LaMo2Si2C in P4/mmm, +2.4% uniaxial strain along [110] | WC | calculated bandgap 0.00 eV
CaMg8Ag4 in I4/mmm | r2SCAN meta-GGA | calculated bandgap 0.00 eV
Sc3GaSe3S3 in R3 | PBE0 | calculated bandgap 2.37 eV
NaCa2TcN4 in Pmn21 | HSE06 hybrid DFT | calculated bandgap 3.20 eV
FeNbTe2 in P21/c | r²SCAN+rVV10 | calculated bandgap 0.00 eV
Ag3HfF7 in Cm | HSE06 hybrid DFT | calculated bandgap 3.49 eV
HgTh2N2 in I4/mmm | r2SCAN meta-GGA | calculated bandgap 0.00 eV
Ta2O3Br3 in Amm2 | HSE06 hybrid DFT | calculated bandgap 1.85 eV
C6H16Cl4N2Pb in P21/c | HSE06 hybrid DFT | calculated bandgap 3.87 eV
Ru8CuAl in P2/m | r2SCAN meta-GGA | calculated bandgap 0.00 eV
RbAlTi3O8 in Cm | r2SCAN meta-GGA | calculated bandgap 3.04 eV
Mg2PtZn in Pmmn | r2SCAN meta-GGA | calculated bandgap 0.00 eV
Mg3Ir2CuIn3 in P-62m, (10-10) surface, 19.8 Å film | HSE06 hybrid DFT | calculated bandgap 0.00 eV
GeNbCl6F2 in C2/m | r²SCAN+rVV10 | calculated bandgap 2.16 eV
Li2MgCrF6 in P1 | HSE06 hybrid DFT | calculated bandgap 4.42 eV
SrBeI4 in Pnma | HSE06 hybrid DFT | calculated bandgap 4.28 eV
C10H10Br4N2Pt in C2/m, +4.5% shear strain between [001] and [010] | RS-DDH+SOC | calculated bandgap 2.37 eV
ScI3 in R-3c | G0W0 with spin-orbit coupling | calculated bandgap 2.93 eV
LiSrCeS3 in Pnma | HSE06 hybrid DFT | calculated bandgap 2.72 eV
hexagonal zinc selenide | evGW0@r²SCAN | calculated bandgap 2.74 eV; vs measured: band gap = 2.8 eV (wurtzite, 0 K, direct)
orthorhombic barium disilicide, at 6 GPa | sX-LDA | calculated bandgap 0.74 eV; vs measured: BaSi2 (orthorhombic BaSi2 type, Pnma) at ambient pressure: band gap = 1.3 eV (300 K, indirect)
PdPtB in P2/m, +2.25% biaxial strain in the (001) plane, other dimensions held | r2SCAN meta-GGA | calculated bandgap 0.00 eV
Mg6SSe2Te3 in Pm | HSE06 hybrid DFT | calculated bandgap 2.78 eV
Cs4Pb3F10 in I4/mmm | r2SCAN meta-GGA | calculated bandgap 3.44 eV
In4GeSe4 in Pa-3 | HSE06 hybrid DFT | calculated bandgap 1.52 eV
AuAsS in Cm | HSE06+D3(BJ) (remark: doubtful) | calculated bandgap 0.00 eV
C12H14N2O10U in P-1 | HSE06 hybrid DFT | calculated bandgap 3.78 eV
BaAuIn2Ge in I4mm, (100) facet, 9.3 Å film | HSEsol | calculated bandgap 0.00 eV
Np3Si2 in P4/mbm | r2SCAN meta-GGA | calculated bandgap 0.00 eV
wurtzite cadmium sulfide | GW (G0W0@r²SCAN) | calculated bandgap 2.43 eV; vs measured: band gap = 2.4 eV (bulk)
Ti6Cd2Cu in Fmmm, +2.25% uniaxial strain along [010] | r²SCAN+SOC | calculated bandgap 0.00 eV
NiIrSb in P4/nmm | HSE06 hybrid DFT | calculated bandgap 0.00 eV